First-principles data

compound  space group  theory  L*  CIE 1976 a* coordinate  colour coordinate b*  chroma C*
Ni2FeAl  I4/mmm  DFT (r2SCAN)  78  -3  -6  6
Sn₂Ir₃La  P6/mmm, #191  DFT (r2SCAN)  79  5  12  13